DFT results

CdSnSbAs [Cc], at 300 K
functional: r2SCAN+rVV10
lattice thermal conductivity: 5.0 W/(m K)
isotopically pure lattice thermal conductivity: 5.1 W/(m K)
lattice thermal conductivity in 100 nm grains: 2.2 W/(m K)
lattice thermal diffusivity: 3.9 mm²/s
isochoric heat capacity: 1.28 MJ/(m³ K)
heat capacity weighted anharmonic linewidth percent of frequency: 1.8

terbium cobalt iodide (Tb7CoI12) [R-3], 600 K
functional: r2SCAN+rVV10
lattice thermal conductivity: 0.38 W/(m K)
isotopically pure lattice thermal conductivity: 0.38 W/(m K)
lattice thermal conductivity in 100 nm grains: 0.32 W/(m K)
lattice thermal diffusivity: 0.33 mm²/s
isochoric heat capacity: 1.13 MJ/(m³ K)
heat capacity weighted anharmonic linewidth percent of frequency: 4.9